First-principles data

We ran r2SCAN on monoclinic Al2Ca3As4 (C2/c, no. 15) and found that its unit cell volume (36 atoms) is 871.0 Å³. We ran r2SCAN on tetragonal InLuN2 (I41/amd, no. 141) and found that its unit cell volume is 210.1 Å³ and its number of atoms in the cell is 16. When MgMnFeOsO6 (R3) is calculated with r2SCAN, the unit cell volume (hexagonal axes, Z = 3) is 317.4 Å³ and the volume per atom is 10.58 Å³. We ran r2SCAN on tetragonal Pd5Hf4Ca (P4/mmm, no. 123) and found that its unit cell volume (10 atoms) is 190.3 Å³ and its volume per atom is 19.03 Å³. We ran PBE on L21 AlTiRu2 and found that its unit cell volume is 225.8 Å³, its number of formula units Z is 4 and its volume per atom is 14.11 Å³. When La2RuCoO6 (Fm-3m) is calculated with r2SCAN (remark: doubtful), the unit cell volume is 482.6 Å³ and the number of atoms in the cell is 40. When trigonal ZnGeTeO6 (P321, no. 150) is calculated with r2SCAN, the unit cell volume is 284.0 Å³ and the number of formula units Z is 3. When trigonal barium calcium tantalate (P-3m1, no. 164) is calculated with OFR2, the unit cell volume is 217.9 Å³ and the number of atoms in the cell is 15. When tetragonal SnMgS2 (P4/nmm, no. 129) is calculated with rVV10, the unit cell volume is 214.2 Å³ and the number of atoms in the cell is 8. When NiZrO3 (R-3) is calculated with SevenNet-0 (machine-learned potential), the unit cell volume (hexagonal axes, 30 atoms) is 353.2 Å³. We ran PET-OMat-S (machine-learned potential) on cubic VLi3Se4 (P-43m, no. 215) and found that its unit cell volume is 239.6 Å³, its number of formula units Z is 1 and its volume per atom is 29.95 Å³. We ran vdW-DF-cx on cubic RuZrLiSb (F-43m, no. 216) and found that its unit cell volume is 265.1 Å³, its number of atoms in the cell is 16 and its volume per atom is 16.57 Å³. When hexagonal SnAlTi3B3 (P-6m2, no. 187) is calculated with PBEsol, the unit cell volume (Z = 2) is 206.4 Å³. When AgInSe2 (R-3m) is calculated with r2SCAN, the unit cell volume (hexagonal axes) is 270.7 Å³ and the number of formula units Z is 3. We ran MS-PBEl on rhombohedral GaCdPTe (R3m, no. 160) and found that its unit cell volume (hexagonal axes, 12 atoms) is 325.4 Å³. When orthorhombic Co2TiB4 (Immm, no. 71) is calculated with r2SCAN, the unit cell volume is 112.5 Å³ and the number of formula units Z is 2. We ran MACE-MPA-0 (machine-learned potential) on MnPdGe (P-62m) (remark: doubtful: it relaxed to a cell whose proportions differ from the given one's by over 8%) and found that its unit cell volume (Z = 3) is 137.2 Å³. When monoclinic Ge3S2Se (P2/m, no. 10) is calculated with PET-OMat-S (machine-learned potential), the unit cell volume (12 atoms) is 252.4 Å³. When monoclinic VNb4Ta3N8 (Cm, no. 8) is calculated with MACE-MPA-0 (machine-learned potential), the unit cell volume is 342.7 Å³ and the number of atoms in the cell is 32. When orthorhombic SnGe3C6 (Imm2, no. 44) is calculated with GFN1-xTB (tight binding), the unit cell volume (20 atoms) is 218.1 Å³ and the volume per atom is 10.91 Å³. When monoclinic GeZrO4 (P21/m, no. 11) is calculated with LDA, the unit cell volume is 129.2 Å³, the number of atoms in the cell is 12 and the volume per atom is 10.76 Å³. When monoclinic In6Te4SeS (Cm, no. 8) is calculated with SevenNet-l3i5+D3(BJ) (machine-learned potential), the unit cell volume is 698.9 Å³, the number of formula units Z is 2 and the volume per atom is 29.12 Å³. We ran r2SCAN on tetragonal Cs2GeBr2Cl2 (I4/mmm, no. 139) and found that its unit cell volume (14 atoms) is 522.6 Å³ and its volume per atom is 37.33 Å³. We ran SevenNet-0 (machine-learned potential) on trigonal NiCo2VSi5 (P3m1, no. 156) and found that its unit cell volume is 118.0 Å³, its number of atoms in the cell is 9 and its volume per atom is 13.11 Å³.